DFT results

PBEsol+DMFT at 600 K, paramagnetic run on N5NaTa3 (No. 63) finished: DFT+DMFT mass enhancement factor = 1.07, DMFT Sommerfeld coefficient Cel/T per formula unit = 6.0 mJ/(mol K²), DMFT local moment μ_loc (instantaneous) = 1.462 μ_B, DMFT persistent local moment = 0.09 μ_B, PM-state E_gap (DMFT) = 0.0 eV
r²SCAN+rVV10 run on BiCa2Sb2 (No. 71) finished: K0 = 47 GPa